graphite (C) (P6₃/mmc, hexagonal) | rSCAN | computed bandgap: 0.00 eV [expt.: band gap = 0.0 eV (graphite, 0 K)]
Mo₃W (R3̄m, rhombohedral) | r2SCAN | computed bandgap: 0.00 eV